Simulation summary

1. VSi2C2Sn [P3m1, #156]: PBEsol cell volume 175.8 Å³, number of formula units Z 2
2. HfTi2O6 [C2, #5]: PET-OMat-S (machine-learned potential) conventional cell volume 385.9 Å³, number of formula units Z 2, volume per atom 21.44 Å³
3. AlGa [Amm2, #38]: PBEsol unit cell volume (12 atoms) 210.0 Å³
4. TaMoTe4 [Pmn21, #31]: r²SCAN unit cell volume 323.8 Å³, number of atoms in the cell 12
5. CsBaSrO6I [R3, #146]: PBEsol conventional cell volume (hexagonal axes) 554.6 Å³, number of formula units Z 3
6. Zn3Bi2S2Cl8 [C2/m]: PBE+D3 cell volume 732.9 Å³, number of atoms in the cell 30
7. SrCa [P4/mmm, #123]: PBEsol unit cell volume 87.76 Å³, number of formula units Z 1
8. SnCl2 [C2/m]: r2SCAN+rVV10 volume of the unit cell 486.6 Å³, number of formula units Z 6
9. Al4GeSe3 [P-3m1]: r²SCAN volume of the unit cell 405.6 Å³, number of atoms in the cell 16
10. Be2SnGeSb2As2 [C2]: HSE06 cell volume V 378.7 Å³, number of atoms in the cell 16
11. ZnCdSe2 [R3m, #160]: PET-OMat-S+D3(BJ) (machine-learned potential) volume of the unit cell (hexagonal axes) 614.2 Å³, number of atoms in the cell 24
12. TiIrSi [Pnma]: r²SCAN unit cell volume (Z = 4) 174.0 Å³, volume per atom 14.50 Å³